GdPdZn (space group P-62m) by r2SCAN → cell volume V 178.7 Å³, number of formula units Z 3